Simulation summary

Y3Ni2Ga2 in Pbcm, no. 57 by r2SCAN meta-GGA -> resistivity times mean free path along worst axis 27.8 ×10⁻¹⁶ Ω m²
Ba3SrNb2O9 in P-3m1, no. 164, Lu_Ba defect (12-fold site), 1 in 9 by WC (remark: doubtful: the run may have ended in a false, metastable or unconverged electronic or spin state) -> net spin moment of the cell 0.001 μB, largest spin moment on one atom 0.000 μB
Ge, nearest-neighbor Ga_Ge–Li_i pair by HSE06 hybrid DFT -> binding energy (positive if they attract) (Fermi level at the valence band's top) 0.38 eV, binding energy (positive if they attract) (Fermi level at mid-gap) 0.38 eV, binding energy (positive if they attract) (Fermi level at the conduction band's bottom) 0.38 eV, binding energy (positive if they attract) (between neutral defects) 1.13 eV
Sr3Pa2ZrN6 in C2/m, no. 12 by r2SCAN meta-GGA -> reflectance (450 nm) 22 %, reflectance (550 nm) 19 %, reflectance (633 nm) 17 %, reflectance (650 nm) 15 %
ZrMo2O8 in P-3m1, no. 164, Cu_Mo defect, 25% Cu by r2SCAN+D3(BJ) -> net spin moment of the cell 5.001 μB, largest spin moment on one atom 1.200 μB
Mg2PbGeN4 in Pmn2_1, no. 31, on the lattice of Mg2SnGeN4 by r2SCAN meta-GGA (remark: doubtful) -> mean electronic relative permittivity 6.066, long-wavelength refractive index (mean over directions) 2.463
Y2MgCoC in P4/mmm, no. 123 by r2SCAN meta-GGA -> field gradient Vzz (Y) -13.9 ×10²¹ V/m², field gradient's asymmetry (Y) 0.49, field gradient Vzz (Mg) -1.02 ×10²¹ V/m², field gradient's asymmetry (Mg) 0.00, quadrupole coupling size (Mg) 4.88 MHz, highest NQR line (Mg) 1.47 MHz
BaSr2O3 in Immm, La on Sr's site, in the growth that favours it most by r2SCAN with HSE06 band edges -> formation energy with Fermi level at valence band top (charge +1) -3.41 eV, formation energy with Fermi level at valence band top (charge 0) 0.50 eV